{"formula": "rhombohedral Co3Sn4", "sg": "No. 166", "xc": "r2SCAN", "mean net atomic charge of Co from Bader analysis [e]": -0.34, "mean net atomic charge of Sn from Bader analysis [e]": 0.26}
{"formula": "Ca3Mn2N4", "sg": "Pnna", "xc": "r2SCAN", "mean net atomic charge of Ca from Bader analysis [e]": 1.44, "mean net atomic charge of Mn from Bader analysis [e]": 1.17, "mean net atomic charge of N from Bader analysis [e]": -1.66}
{"formula": "monoclinic Ca2Au2Ga", "sg": "No. 12", "xc": "r2SCAN", "mean net atomic charge of Ca from Bader analysis [e]": 1.41, "mean net atomic charge of Au from Bader analysis [e]": -1.43, "mean net atomic charge of Ga from Bader analysis [e]": 0.03}
{"formula": "orthorhombic Ca2LaGeS4Cl3", "sg": "No. 36", "xc": "r2SCAN", "mean net atomic charge of Ca from Bader analysis [e]": 1.58, "mean net atomic charge of La from Bader analysis [e]": 2.05, "mean net atomic charge of Ge from Bader analysis [e]": 1.45, "mean net atomic charge of S from Bader analysis [e]": -1.07, "mean net atomic charge of Cl from Bader analysis [e]": -0.79}
{"formula": "orthorhombic SrCaMgAsP", "sg": "No. 36", "xc": "r2SCAN+rVV10", "mean net atomic charge of Sr from Bader analysis [e]": 1.45, "mean net atomic charge of Ca from Bader analysis [e]": 1.39, "mean net atomic charge of Mg from Bader analysis [e]": 1.57, "mean net atomic charge of As from Bader analysis [e]": -2.20, "mean net atomic charge of P from Bader analysis [e]": -2.20}
{"formula": "cubic Fr2AgInCl6", "sg": "No. 225", "xc": "r2SCAN+rVV10", "mean net atomic charge of Fr from Bader analysis [e]": 0.89, "mean net atomic charge of Ag from Bader analysis [e]": 0.67, "mean net atomic charge of In from Bader analysis [e]": 1.72, "mean net atomic charge of Cl from Bader analysis [e]": -0.69}
{"formula": "LaMgGa", "sg": "Pnma", "xc": "r2SCAN", "mean net atomic charge of La from Bader analysis [e]": 1.22, "mean net atomic charge of Mg from Bader analysis [e]": 1.32, "mean net atomic charge of Ga from Bader analysis [e]": -2.53}
{"formula": "monoclinic Cs3Hg2PaSe6", "sg": "No. 12", "xc": "r2SCAN+rVV10", "mean net atomic charge of Cs from Bader analysis [e]": 0.78, "mean net atomic charge of Hg from Bader analysis [e]": 0.41, "mean net atomic charge of Pa from Bader analysis [e]": 2.19, "mean net atomic charge of Se from Bader analysis [e]": -0.89}